Calculations on L12 ScGa₃ (Pm3̄m) with r²SCAN yield a plasma frequency ωp of 7.16 eV, a square root of the mean-square Fermi velocity of 8.78 ×10⁵ m/s and a ρ·λ of 9.30 ×10⁻¹⁶ Ω m².

With r²SCAN, we obtain for perovskite DyGaO₃ (remark: 4f levels left out) a ΔE_hull of 25 meV per atom and a ρ_calc of 8.51 g/cm3.

With r²SCAN, we obtain for Li2SrNiH8 (P-3m1) an ab-plane effective electron mass of 0.47 mₑ and an electron mass parallel to the c-axis of 0.52 mₑ.

Calculations on Mg0.1875Cd0.0625Zn0.75O/ZnO on GaN(0001) with HSE06+SOC (remark: this method failed a lab check: barrier for holes) yield a valence band offset ΔEv (positive if lower in ZnO) of -0.166 eV.

With r²SCAN, we obtain for Ti₃CoAl₂C (Fd3̄m) an Im ε_inter at ħω = 0.5 eV of 74, an Im ε_inter at ħω = 0.75 eV of 44, an Im ε_inter at ħω = 1 eV of 31, an Im ε_inter at ħω = 1.25 eV of 26, an Im ε_inter at ħω = 1.5 eV of 25 and an Im ε_inter at ħω = 2 eV of 18.

With r2SCAN+rVV10, we obtain for CsEuZnTe₃ (Cmcm) a density of states at the Fermi energy including spin-orbit interaction of 0.60 per eV per atom.

Calculations on CeHf₃O₈ (P1) with r²SCAN (remark: signs depend on the cell's orientation) yield an e21 coefficient of -1.39 C m⁻², an e22 coefficient of -1.45 C m⁻², an e23 coefficient of -1.41 C m⁻², an e24 coefficient of 0.63 C m⁻², an e25 coefficient of 0.54 C m⁻² and an e26 coefficient of 0.58 C m⁻².

Calculations on ScInO₃ (R3̄) with r²SCAN yield a lattice thermal conductivity along the most conductive direction at 300 K (BTE, r2SCAN) of 11.56 W/mK.

Calculations on VNi₂Al (P4/mmm) (biaxially strained by +2% in the (001) plane) with vdW-DF-cx yield a density of states within about 0.2 eV of the Fermi energy of 0.952 states/eV per atom, an average vF of 3.253 10⁵ m/s, an E_strain of 3.735 meV per atom and a mean in-plane normal stress in the tension-positive convention of 2.793 GPa.

With r2SCAN+rVV10 with HSE06 band edges, we obtain for interstitial Se in Cd3SeS2 (Fdd2) (in the growth that favours it most) a formation energy for EF in the middle of the band gap of 1.70 eV.

With r²SCAN, we obtain for V8Rh (I4/mmm) an atomic volume of 13.2 Å³ per atom.

Calculations on In2CuGa3O6 (C2/m) (+1.5% biaxial strain in the (001) plane) with r²SCAN yield a density of states within about 0.4 eV of the Fermi energy of 0.203 states/eV per atom, an E_strain of 5.179 meV per atom and a mean in-plane normal stress in the tension-positive convention of 4.458 GPa.

Calculations on chalcopyrite CuBS₂ with PET-MAD-S 1.6+D3(BJ) (machine-learned potential) yield a mean κ_lat (T = 300 K) of 11.28 W/mK, a κL perpendicular to c at 300 K of 10.64 W/mK, a lattice thermal conductivity in the c direction at 300 K of 12.55 W/mK and an orientation-averaged phonon thermal conductivity at 300 K for isotopically pure material of 11.45 W/mK.

Calculations on Nb₄CrSi₃ (I4/mcm) with r²SCAN yield a Nb 4d electron count per atom (filled states) of 4.4, an occupied Nb 4d band center relative to the Fermi level of -2.54 eV, a Cr 3d electron count per atom (filled states) of 5.0, an occupied Cr 3d band center relative to the Fermi level of -2.37 eV, a Si 3p electron count per atom (filled states) of 2.9 and an occupied Si 3p band center relative to the Fermi level of -3.75 eV.

With r2SCAN+rVV10, we obtain for FrZnI3 (Cmc21) (at 300 K) a third-order force as a percentage of the second-order force for classical thermal displacements of 27, a percentage share of four-phonon interactions in the scattering of heat-conducting phonons of 25 and a wave-like tunneling share of κL in percent of 29.

With r²SCAN, we obtain for ScZrOs2 (Fm-3m) a highest zone-centre vibrational wavenumber excluding the longitudinal-optical (LO) shift of 274 cm-1, a min. optical phonon freq. of 138 cm-1 and an rms vibrational wavenumber of 180 cm-1.

Calculations on Mg₂CrNb₂O₈ (C2/c) with HSE06 yield a calculated band gap Eg of 1.76 eV.

With r2SCAN+rVV10 with HSE06 band edges, we obtain for I on Te's site in Y4GeTe4 (C2/m) (site 4i at 0.4 0 0.6, in the growth that favours it most) an energy of formation for net charge +1 with the electron chemical potential at the VBM of -0.26 eV and an energy of formation for net charge 0 with the electron chemical potential at the VBM of -0.09 eV.

With r2SCAN+rVV10, we obtain for CaLaAgTe₂Se (Cmcm) an E_f of -1.50 eV/atom.

Calculations on LiZr₃In₄ (I4/mmm) with PBEsol yield an E_f of -0.36 eV/atom.

Calculations on YMg3 (Pm-3m) with r²SCAN yield a plasma frequency ωp of 3.44 eV, a square root of the mean-square Fermi velocity of 3.30 ×10⁵ m/s and a ρ·λ of 16.5 ×10⁻¹⁶ Ω m².

With r²SCAN, we obtain for a ZrMn₆GaSn₅(101̄1) slab (P6̄m2) (2 Sn termination above 2 Mn) a work function Φ of 4.31 eV.

With r2SCAN+U, we obtain for HoCrTeO₆ (P3̄1c) a hole effective mass mh* in the (001) plane of 4.0 mₑ and a hole effective mass along c of 5.6 mₑ.

Calculations on Ba₂(C₃O₃N₃)(OCN) (P1̄) with r²SCAN yield a closest C–N contact distance of 1.18 Å, a closest C–O contact distance of 1.22 Å and a closest Ba–O contact distance of 2.70 Å.